Calculated properties

Formula	Space group	Method	Result
Al3SbTe2	I4/mmm, No. 139	PET-OMAD-S (machine-learned potential)	unit-cell volume (12 atoms) 283.1 Å³
K3Ag2MnF9	P4/mmm, No. 123	PBE+U	unit cell volume 247.5 Å³; number of atoms in the cell 15